Simulation summary

| crystal | symmetry | theory | remark | result |
|---|---|---|---|---|
| CaZnP | C2/m | DFT (PBEsol) | - | conventional cell volume (Z = 4) 246.6 Å³; volume per atom 20.55 Å³ |
| Sc6TeO12 | R-3 | hybrid DFT (HSE06) | - | conventional cell volume (hexagonal axes) 648.7 Å³; number of atoms in the cell 57 |
| Sc2CS | P-4m2 | DFT (PBEsol) | - | conventional cell volume (Z = 1) 76.92 Å³ |
| Cu2SiSeTe2 | Cmc21 | DFT (r2SCAN) | - | conventional cell volume 579.6 Å³; number of formula units Z 4; volume per atom 24.15 Å³ |
| Ni3AgAu2In6 | R-3 | hybrid DFT (HSE06) | - | conventional cell volume (hexagonal axes, 36 atoms) 715.0 Å³ |
| LaHg2 | P6/mmm | DFT (r2SCAN) | - | conventional cell volume (3 atoms) 79.62 Å³ |
| GdWSi | P4/nmm | DFT (r2SCAN) | - | conventional cell volume 118.6 Å³; number of formula units Z 2; volume per atom 19.76 Å³ |
| AuSiP | R3m | r2SCAN+rVV10 | - | conventional cell volume (hexagonal axes) 180.5 Å³; number of formula units Z 3; volume per atom 20.05 Å³ |
| BaGa5 | P6/mmm | DFT (r2SCAN) | - | conventional cell volume 134.0 Å³; number of formula units Z 1; volume per atom 22.33 Å³ |
| D022 titanium trialuminide | - | LAK | - | conventional cell volume 126.4 Å³; number of formula units Z 2 |
| MgCd2HgTe4 | P3m1 | DFT (PBEsol) | - | conventional cell volume 272.6 Å³; number of formula units Z 1; volume per atom 34.07 Å³ |
| La2ScIn2 | C2/m | DFT (r2SCAN) | - | conventional cell volume (Z = 4) 626.4 Å³ |
| TiMoN | I41md | MACE-MPA-0 (machine-learned potential) | - | conventional cell volume (Z = 4) 145.9 Å³; volume per atom 12.15 Å³ |
| ScTiIrNi | F-43m | MACE-MPA-0 (machine-learned potential) | - | conventional cell volume 248.7 Å³; number of formula units Z 4 |
| ordered ZnS0.2Se0.4Te0.4 | R3m | Stillinger-Weber (force field) | - | conventional cell volume (hexagonal axes, 30 atoms) 737.4 Å³ |
| ordered LuSb0.75P0.25 | Pm-3m | DFT (PBE) | doubtful | conventional cell volume (8 atoms) 212.4 Å³ |
| Al5As4Sb | R3m | DFT (PBEsol) | - | conventional cell volume (hexagonal axes) 721.2 Å³; number of formula units Z 3 |
| Y16Bi15WO48 | R3 | DFT (r2SCAN) | - | conventional cell volume (hexagonal axes, Z = 3) 3715 Å³; volume per atom 15.48 Å³ |
| VPtSe3Te | Pm | rVV10 | - | conventional cell volume (Z = 1) 137.9 Å³ |
| Ba8In3Ga2 | Cmmm | DFT (r2SCAN) | - | conventional cell volume (26 atoms) 1163 Å³; volume per atom 44.74 Å³ |
| CrAu3 | Pm-3m | DFT (PBEsol) | - | conventional cell volume 66.05 Å³; number of formula units Z 1 |
| nevskite (bismuth monoselenide) | - | PET-MAD-S 1.6+D3(BJ) (machine-learned potential) | - | conventional cell volume 360.7 Å³; number of formula units Z 6 |
| In2Zr3TiS8 | R-3m | DFT (r2SCAN) | - | conventional cell volume (hexagonal axes, 42 atoms) 1043 Å³ |
| TlZnMoO4(OH) | Pna21 | r2SCAN+rVV10 | - | conventional cell volume 1031 Å³; number of formula units Z 8 |
| LuScO3 | R-3 | DFT (r2SCAN) | - | conventional cell volume (hexagonal axes, Z = 6) 378.0 Å³ |
| CsSbS2 | P21/c | RPBE | - | conventional cell volume 746.4 Å³; number of formula units Z 4; volume per atom 46.65 Å³ |
| NiAl7 | I4/mmm | DFT (PBEsol) | - | conventional cell volume (16 atoms) 239.3 Å³ |
| Ti3Nb2B6 | Cmmm | DFT (PBEsol) | - | conventional cell volume 223.1 Å³; number of formula units Z 2 |
| CaAl2C2 | P-3m1 | DFT (LDA) | - | conventional cell volume 62.12 Å³; number of atoms in the cell 5; volume per atom 12.42 Å³ |
| Cs2NaCrF6 | Fm-3m | PET-OMat-S (machine-learned potential) | - | conventional cell volume (40 atoms) 695.4 Å³ |
| Sn2B2O7 | C2/m | DFT (r2SCAN) | - | conventional cell volume (22 atoms) 215.6 Å³; volume per atom 9.800 Å³ |
| A15 V3Ir | - | DFT (PBEsol) | - | conventional cell volume (Z = 2) 105.8 Å³ |